When As on Si's site next to vanadium (V, which isn't a vacancy) on Si's site in 4H-SiC (P63mc) is calculated with r2SCAN, the lowest calculated energy vs. the NN pair (charge +2, separation 4.36 Å) is -0.14 eV.
When the Sc(Ce)–V(O) complex in ceria (CeO2) is calculated with r2SCAN, the lowest calculated energy vs. the NN pair (charge +1, separation 4.51 Å) is 0.57 eV.
When the N(O)–Ta(Zr) complex in monoclinic ZrO2 is calculated with r2SCAN, the lowest calculated energy vs. the NN pair (charge 0, separation 3.88 Å) is 0.32 eV, the lowest calculated energy vs. the NN pair (charge 0, separation 4.05 Å) is 0.33 eV, the lowest calculated energy vs. the NN pair (charge 0, separation 4.27 Å) is 0.33 eV, the lowest calculated energy vs. the NN pair (charge 0, separation 4.4 Å) is 0.34 eV, the lowest calculated energy vs. the NN pair (charge 0, separation 4.47 Å) is 0.32 eV and the lowest calculated energy vs. the NN pair (charge 0, separation 4.52 Å) is 0.26 eV.
When the Ag(Zn)–S(O) complex in wurtzite ZnO (P63mc, No. 186) is calculated with r2SCAN, the lowest calculated energy vs. the NN pair (charge -1, separation 3.23 Å) is 0.02 eV, the lowest calculated energy vs. the NN pair (charge -1, separation 3.79 Å) is 0.12 eV and the lowest calculated energy vs. the NN pair (charge -1, separation 4.57 Å) is 0.21 eV.
When the Al(Ti)–V(O) complex in anatase (TiO2) is calculated with r2SCAN, the lowest calculated energy vs. the NN pair (charge +1, separation 3.87 Å) is 0.26 eV, the lowest calculated energy vs. the NN pair (charge +1, separation 4.24 Å) is 0.34 eV and the lowest calculated energy vs. the NN pair (charge +1, separation 4.27 Å) is 0.36 eV.